According to r2SCAN and r2SCAN+rVV10, MgGa₂Te₄ in I4̄2m, No. 121 has an electronic contribution to the dielectric constant of 8.03, an ionic permittivity of 2.57, a refractive index (RI) of 2.83, a birefringence magnitude of 0.107, a reflectance in the transparent region below the gap of 0.229 and an electronic polarisability of 37.1 Å³ per formula unit. At the r2SCAN shifted to the HSE06 gap level, AgCoS₂ in R3m, No. 160 shows a calculated absorption onset relative to the band gap of 0.70 eV, a direct optical absorption onset E_onset at 10 μm⁻¹ of 2.16 eV, an α_direct at λ = 589 nm of 0.00 per μm and an ideal PCE at 0.5 μm absorber thickness (direct transitions only) of 12.1 %. At the r²SCAN level, the (011) surface of ScFe2Si2 in Pbcm shows a surface energy of 1.89 J/m^2. According to r²SCAN, Li₄CrTi₃S₈ in Cm, No. 8 has a Vzz at the Cr nucleus of -0.99 ×10²¹ V/m², a Cr-site field-gradient asymmetry parameter of 0.09, an absolute value of eQV_zz/h at the chromium nucleus of 3.58 MHz and a highest nuclear quadrupole resonance frequency of chromium of 1.79 MHz.